{"formula": "rhombohedral BeZn4S3Te2", "sg": "R3m", "case": "(10-10) plane strained biaxially by -1%", "xc": "HSE06", "lowest optical phonon at the zone centre (negative if imaginary) [cm⁻¹]": 34.34}
{"formula": "tetragonal gallium arsenide", "sg": "P42/mnm", "case": "(001) plane strained biaxially by +3.6%", "xc": "r²SCAN", "lowest optical phonon at the zone centre (negative if imaginary) [cm⁻¹]": 38.88}
{"formula": "cubic ScZnNiIn", "sg": "F-43m", "xc": "MACE-MPA-0 (machine-learned potential)", "lowest optical phonon at the zone centre (negative if imaginary) [cm⁻¹]": 91.67}
{"formula": "Ca2BiSb2", "sg": "Immm", "case": "-2.4% biaxial strain in the (100) plane", "xc": "PET-MAD-S 1.6 (machine-learned potential)", "lowest optical phonon at the zone centre (negative if imaginary) [cm⁻¹]": 56.92}
{"formula": "A15 Mo3Ir", "case": "P = 2.5 GPa", "xc": "GGA-PBEsol", "lowest optical phonon at the zone centre (negative if imaginary) [cm⁻¹]": 90.52}
{"formula": "MgLaCoAl2", "sg": "P4/mmm", "xc": "SevenNet-l3i5 (machine-learned potential)", "lowest optical phonon at the zone centre (negative if imaginary) [cm⁻¹]": -85.72}
{"formula": "trigonal W3MoS5Se3", "sg": "P3m1", "case": "+0.8% uniaxial deformation along [11-20]", "xc": "rVV10", "lowest optical phonon at the zone centre (negative if imaginary) [cm⁻¹]": 15.18}
{"formula": "HfNbTa2Ge2", "sg": "Cmcm", "case": "at 2.5 GPa", "xc": "GGA-PBEsol", "lowest optical phonon at the zone centre (negative if imaginary) [cm⁻¹]": -50.00}
{"formula": "cubic tungsten", "sg": "Pm-3n", "case": "-0.5% uniaxial deformation along [110]", "xc": "MACE-MPA-0 (machine-learned potential)", "lowest optical phonon at the zone centre (negative if imaginary) [cm⁻¹]": 71.63}
{"formula": "monoclinic CoC2N2S2", "sg": "C2/m", "case": "P = 2 GPa", "xc": "r²SCAN+rVV10", "lowest optical phonon at the zone centre (negative if imaginary) [cm⁻¹]": 153.7}
{"formula": "hexagonal cesium magnesium chloride", "sg": "P63/mmc", "xc": "r²SCAN", "lowest optical phonon at the zone centre (negative if imaginary) [cm⁻¹]": 36.90}
{"formula": "rhombohedral Sb2Se2Te", "sg": "R-3m", "case": "-3% uniaxial deformation along [11-20]", "xc": "LDA", "lowest optical phonon at the zone centre (negative if imaginary) [cm⁻¹]": 58.91}
{"formula": "rhombohedral boron nitride", "case": "P = 1.5 GPa", "xc": "GFN1-xTB (tight binding)", "lowest optical phonon at the zone centre (negative if imaginary) [cm⁻¹]": 626.4}
{"formula": "MnFeZn4", "sg": "P4/mmm", "xc": "HISS", "lowest optical phonon at the zone centre (negative if imaginary) [cm⁻¹]": 81.95}
{"formula": "monoclinic CsTaN2O8", "sg": "C2/m", "xc": "GGA-PBEsol", "lowest optical phonon at the zone centre (negative if imaginary) [cm⁻¹]": -156.6, "onset of strong absorption (10 per μm) [eV]": 3.441, "reflectance at 589 nm [%]": 14.11, "refractive index at 589 nm": 2.203, "extinction coefficient at 589 nm": 0.024, "refractive index at 193 nm": 1.952}
{"formula": "rhombohedral ThOsH6", "sg": "R-3m", "xc": "PBEsol+SOC", "lowest optical phonon at the zone centre (negative if imaginary) [cm⁻¹]": 71.55}